According to PBE+U, RbKCrF5 (space group C2/m) has a magnetic moment of 0.00 μB/formula unit.
According to r2SCAN, Mg3Ta2O8 (space group R-3m) has a magnetic moment of 0.00 μB/formula unit.